TlGaGeTe3 [Cmcm] was studied in r2SCAN+rVV10, where its CIELAB lightness L* equals 77, its a* equals 1, its color parameter b* equals -6 and its colour coordinate C* (CIELAB) equals 6.
Pt3Ge2 [Pnma] was studied in r²SCAN, where its CIELAB lightness L* equals 78, its a* equals 1 and its colour coordinate C* (CIELAB) equals 3.
TiNb2Ga [P4/mmm] was studied in r²SCAN, where its CIELAB lightness L* equals 81, its a* equals 2, its color parameter b* equals 2 and its colour coordinate C* (CIELAB) equals 3.
Within r²SCAN, TaVNi [Amm2] is found to have a CIELAB lightness L* of 81, an a* of 2, a color parameter b* of 0.00 and a colour coordinate C* (CIELAB) of 2.
Ta3Mo13 [Amm2] was studied in r²SCAN, where its CIELAB lightness L* equals 81, its a* equals 0.00, its color parameter b* equals -1 and its colour coordinate C* (CIELAB) equals 1.
Within r²SCAN, Mg2HfZr9 [P4/mmm] is found to have a CIELAB lightness L* of 80, an a* of 2, a color parameter b* of 2 and a colour coordinate C* (CIELAB) of 3.
Within r²SCAN, LaMgNiIn3 [Pmma] is found to have a CIELAB lightness L* of 82, an a* of 3, a color parameter b* of 4 and a colour coordinate C* (CIELAB) of 5.
Within r²SCAN, Ta2W5Mo5 [C2/m] is found to have a CIELAB lightness L* of 80, an a* of 2, a color parameter b* of 1 and a colour coordinate C* (CIELAB) of 2.
La2Co [R-3m] was studied in r²SCAN, where its CIELAB lightness L* equals 80, its a* equals -2, its color parameter b* equals 0.00 and its colour coordinate C* (CIELAB) equals 2.
Within r²SCAN, Y2Cu4AuGa3 [P-4m2] is found to have a CIELAB lightness L* of 83, an a* of 4, a color parameter b* of 26 and a colour coordinate C* (CIELAB) of 27.
Within r²SCAN, CaPtIn5 [P4/mmm] is found to have a CIELAB lightness L* of 87, an a* of -2, a color parameter b* of 8 and a colour coordinate C* (CIELAB) of 8.
Within r²SCAN, Y2CoPdGe4 [Amm2] is found to have a CIELAB lightness L* of 73, an a* of 0.00, a color parameter b* of -2 and a colour coordinate C* (CIELAB) of 2.
ScCo4Al [F-43m] was studied in r²SCAN, where its CIELAB lightness L* equals 80, its a* equals 5, its color parameter b* equals 2 and its colour coordinate C* (CIELAB) equals 5.
Sc6PtGa5 [Cmmm] was studied in r²SCAN, where its CIELAB lightness L* equals 78, its a* equals 0.00, its color parameter b* equals 4 and its colour coordinate C* (CIELAB) equals 4.
Within r²SCAN, Y2Ru5Al9 [I4/mmm] is found to have a CIELAB lightness L* of 75, an a* of 1, a color parameter b* of 4 and a colour coordinate C* (CIELAB) of 4.
VMo2Cr [F-43m] was studied in r²SCAN, where its CIELAB lightness L* equals 82, its a* equals 3, its color parameter b* equals 1 and its colour coordinate C* (CIELAB) equals 3.